First-principles data

Formula & Space group & Functional & Volume of the conventional unit cell (hexagonal axes, Z = 3) [Å³] & Volume per atom [Å³] \\
\hline
Ag₄Ni₃Rh & R3m, #160 & PET-OMat-S (machine-learned potential) & 352.0 & 14.67 \\